Computed values

LaMn4Si2 (Cmmm); r2SCAN; stiffness coefficient c44 80.6 GPa; stiffness coefficient c55 76.6 GPa; stiffness coefficient c66 82.2 GPa
Ti2InN MAX phase; r2SCAN; stiffness coefficient c11 266 GPa; stiffness coefficient c12 68.2 GPa; stiffness coefficient c13 104 GPa; stiffness coefficient c33 267 GPa; stiffness coefficient c44 102 GPa
Pd4InBi (C2/m); r2SCAN; stiffness coefficient c44 45.2 GPa; stiffness coefficient c55 25.7 GPa; stiffness coefficient c66 33.6 GPa; stiffness coefficient c15 15.1 GPa; stiffness coefficient c25 -0.5 GPa; stiffness coefficient c35 7.3 GPa
Sc2Te3 (P-1); r²SCAN+rVV10; stiffness coefficient c24 0.7 GPa; stiffness coefficient c25 -1.7 GPa; stiffness coefficient c26 -0.5 GPa; stiffness coefficient c34 0.1 GPa; stiffness coefficient c35 -0.1 GPa; stiffness coefficient c36 -0.1 GPa
Sr6Cr2RuO12 (P-1); r²SCAN+U; stiffness coefficient c44 78.0 GPa; stiffness coefficient c55 90.2 GPa; stiffness coefficient c66 74.2 GPa; stiffness coefficient c14 -1.2 GPa; stiffness coefficient c15 -1.1 GPa; stiffness coefficient c16 0.4 GPa
Cu3Si (P63/mmc); r2SCAN; stiffness coefficient c11 246 GPa; stiffness coefficient c12 124 GPa; stiffness coefficient c13 116 GPa; stiffness coefficient c33 280 GPa; stiffness coefficient c44 56.7 GPa
C7H6N2 (P21); r²SCAN+rVV10; stiffness coefficient c46 -1.9 GPa
Mg2InNbN4 (Pmn21); r2SCAN; stiffness coefficient c44 60.5 GPa; stiffness coefficient c55 65.0 GPa; stiffness coefficient c66 59.6 GPa
Cu2S (Pnma); r2SCAN; stiffness coefficient c44 21.0 GPa; stiffness coefficient c55 16.1 GPa; stiffness coefficient c66 7.7 GPa
Sr3Ir4Ga4 (I-43m); r2SCAN; stiffness coefficient c11 172 GPa; stiffness coefficient c12 77.5 GPa; stiffness coefficient c44 44.2 GPa
LaRhGa2 (Cmmm); r2SCAN; stiffness coefficient c11 152 GPa; stiffness coefficient c12 54.9 GPa; stiffness coefficient c13 75.5 GPa; stiffness coefficient c22 194 GPa; stiffness coefficient c23 73.3 GPa; stiffness coefficient c33 120 GPa
GaAl3N4 (Cm); r2SCAN; stiffness coefficient c11 372 GPa; stiffness coefficient c12 111 GPa; stiffness coefficient c13 124 GPa; stiffness coefficient c22 397 GPa; stiffness coefficient c23 128 GPa; stiffness coefficient c33 374 GPa
Ga3SiCN3 (Pm); r2SCAN; stiffness coefficient c44 132 GPa; stiffness coefficient c55 113 GPa; stiffness coefficient c66 112 GPa; stiffness coefficient c15 2.6 GPa; stiffness coefficient c25 1.9 GPa; stiffness coefficient c35 -2.9 GPa
BaCu2In (R-3m); r2SCAN; stiffness coefficient c11 108 GPa; stiffness coefficient c12 51.8 GPa; stiffness coefficient c13 17.4 GPa; stiffness coefficient c33 73.4 GPa; stiffness coefficient c44 10.3 GPa; stiffness coefficient c14 -1.6 GPa
C18H22Br4Hg2S2 (P-1); r²SCAN+rVV10; stiffness coefficient c11 25.5 GPa; stiffness coefficient c12 11.5 GPa; stiffness coefficient c13 11.6 GPa; stiffness coefficient c22 16.0 GPa; stiffness coefficient c23 9.9 GPa; stiffness coefficient c33 22.8 GPa
ScGaCr2O6 (R3); r²SCAN+U; stiffness coefficient c11 374 GPa; stiffness coefficient c12 172 GPa; stiffness coefficient c13 149 GPa; stiffness coefficient c33 315 GPa; stiffness coefficient c44 117 GPa; stiffness coefficient c14 -3.1 GPa
Sc2TiSnC (P4/mmm); r2SCAN; stiffness coefficient c11 237 GPa; stiffness coefficient c12 38.2 GPa; stiffness coefficient c13 56.0 GPa; stiffness coefficient c33 270 GPa; stiffness coefficient c44 80.1 GPa; stiffness coefficient c66 73.1 GPa
La3Co2Sn4 (C2/m); r2SCAN; stiffness coefficient c46 5.8 GPa
YbP5 (P21); r2SCAN; stiffness coefficient c11 147 GPa; stiffness coefficient c12 26.3 GPa; stiffness coefficient c13 23.1 GPa; stiffness coefficient c22 100 GPa; stiffness coefficient c23 33.4 GPa; stiffness coefficient c33 95.8 GPa
Hg3O2(SO4) (P31); r2SCAN; stiffness coefficient c15 -2.1 GPa
MgIn2F8 (C2/m); r2SCAN; stiffness coefficient c46 12.2 GPa
cubic SrGeO3; r2SCAN; stiffness coefficient c11 332 GPa; stiffness coefficient c12 123 GPa; stiffness coefficient c44 163 GPa
CoNb3S6 (P6322); r2SCAN; stiffness coefficient c11 212 GPa; stiffness coefficient c12 59.4 GPa; stiffness coefficient c13 33.8 GPa; stiffness coefficient c33 127 GPa; stiffness coefficient c44 50.4 GPa
RhSn2 (Cmce); r2SCAN; stiffness coefficient c11 183 GPa; stiffness coefficient c12 76.6 GPa; stiffness coefficient c13 76.1 GPa; stiffness coefficient c22 195 GPa; stiffness coefficient c23 82.9 GPa; stiffness coefficient c33 193 GPa
Sc2PtGe (P21/m); r2SCAN; stiffness coefficient c11 204 GPa; stiffness coefficient c12 87.1 GPa; stiffness coefficient c13 67.1 GPa; stiffness coefficient c22 194 GPa; stiffness coefficient c23 95.7 GPa; stiffness coefficient c33 136 GPa
V3NiIr2 (Cmmm); r2SCAN; stiffness coefficient c11 318 GPa; stiffness coefficient c12 221 GPa; stiffness coefficient c13 188 GPa; stiffness coefficient c22 332 GPa; stiffness coefficient c23 199 GPa; stiffness coefficient c33 421 GPa
V6CrRu5 (Immm); r2SCAN; stiffness coefficient c11 375 GPa; stiffness coefficient c12 147 GPa; stiffness coefficient c13 156 GPa; stiffness coefficient c22 393 GPa; stiffness coefficient c23 141 GPa; stiffness coefficient c33 374 GPa
Hg3SeS2 (Cmc21); r²SCAN+rVV10; stiffness coefficient c11 76.7 GPa; stiffness coefficient c12 52.1 GPa; stiffness coefficient c13 44.9 GPa; stiffness coefficient c22 75.2 GPa; stiffness coefficient c23 45.1 GPa; stiffness coefficient c33 88.4 GPa
CaMn2Si4O12 (P1); r²SCAN+U; stiffness coefficient c45 -0.2 GPa; stiffness coefficient c46 3.0 GPa; stiffness coefficient c56 2.8 GPa
ZrSnO4 (I-4m2); r2SCAN; stiffness coefficient c11 320 GPa; stiffness coefficient c12 98.0 GPa; stiffness coefficient c13 136 GPa; stiffness coefficient c33 230 GPa; stiffness coefficient c44 25.8 GPa; stiffness coefficient c66 37.3 GPa
LaZnPO (R-3m); r2SCAN; stiffness coefficient c11 181 GPa; stiffness coefficient c12 68.5 GPa; stiffness coefficient c13 53.9 GPa; stiffness coefficient c33 173 GPa; stiffness coefficient c44 48.1 GPa; stiffness coefficient c14 2.4 GPa
Fe3Cr2Sb(PO4)6 (P1); r²SCAN+U; stiffness coefficient c45 4.1 GPa; stiffness coefficient c46 -2.0 GPa; stiffness coefficient c56 -4.7 GPa